With DFT-r2SCAN, we obtain for YbOCl in No. 129 a net magnetic moment of 0.00 μB per formula unit.
Calculations on PHSF2 in No. 14 with r²SCAN+D4 yield a net magnetic moment of 0.00 μB/formula unit.